Calculated properties

Formula  Symmetry  Theory  Vibrational entropy S_vib at T = 50 K [J/(mol K)]  Vibrational entropy S_vib at T = 100 K [J/(mol K)]  Vibrational entropy S_vib at T = 200 K [J/(mol K)]  Vibrational entropy S_vib at T = 298 K [J/(mol K)]  Vibrational entropy S_vib at T = 600 K [J/(mol K)]  Vibrational entropy S_vib at T = 1000 K [J/(mol K)]  expt.
Tb4FeGa6Ge6  Im-3m  r²SCAN  87  258  508  670  960  1175  -
BaCdAs2O7  P-1  r²SCAN  29  82  179  255  417  550  -
ZrCuSn2  P4/nmm  r²SCAN  20.4  59.6  118.0  155.6  224.0  274.8  -
Pb6LaO7Br  Cmcm  r2SCAN+rVV10  98  216  393  519  764  951  -
BaMnAlF7  C2/c  r2SCAN+U  23  72  168  245  402  526  -
RbY3F10  Fm-3m  r²SCAN  25  92  238  353  578  753  -
CaSc2VO6  P1  r2SCAN+U  6  32  105  174  324  446  -
MgNiPdO4  Imma  r2SCAN+U  4.2  20.3  66.5  112.0  214.9  299.6  -
L21 Pd2HfAl  -  r²SCAN  28.0  68.0  125.6  162.8  231.2  281.6  -
Ba4PdO6  R-3c  r²SCAN  34  99  217  306  483  620  -
LaY3O6  C2  r²SCAN  11  49  137  213  369  493  -
Ca3Ir(CN)3  P63/m  r²SCAN  22  69  155  223  365  481  -
C5H9N2O8Tm  C2221  r2SCAN+rVV10  40  123  265  375  622  857  -
BaCa4Co2N4  P4/ncc  r²SCAN  22  79  194  280  455  592  -
RhAsSe  P213  r²SCAN  4.2  21.0  57.0  83.4  133.2  171.0  -
Sr2Cu2S3  C2/m  r²SCAN  29.4  88.2  181.3  244.3  362.6  450.8  -
BaCu2SnSe4  Ama2  r2SCAN+rVV10  52.8  135.2  252.8  328.0  464.8  566.4  -
SiOF2  P21  r2SCAN+rVV10  12.4  30.4  60.8  84.8  139.2  185.6  -
BeP2  C2/c  r²SCAN  1.2  7.8  27.3  46.5  90.3  126.3  -
AgAlTe2  Pmn21  r2SCAN+rVV10  38.4  78.8  135.2  172.0  239.6  290.0  -
K3Bi3HfSe8  R-3m  r2SCAN+rVV10  106  273  501  645  903  1092  -
SrLu2O4  Cmcm  r²SCAN  13.3  46.9  113.4  167.3  277.2  364.0  -
MoOF3  Cm  r2SCAN+U+rVV10  8.0  29.5  74.0  109.5  185.0  246.0  -
MgTe  P42/mnm  r2SCAN+rVV10  15.0  32.6  59.4  77.6  111.2  136.6  MgTe (hexagonal, P63mc): standard entropy = 74.5 J/(mol K) (298 K)